Calculated properties

Rb4V3F10 (rubidium vanadium fluoride) (No. 139) was studied in r2SCAN+U, where its unit cell volume (Z = 2) equals 535.2 Å³.
VMnOs2 (Fm-3m) was studied in r2SCAN, where its volume of the unit cell equals 217.1 Å³, its number of atoms in the cell equals 16 and its volume per atom equals 13.57 Å³.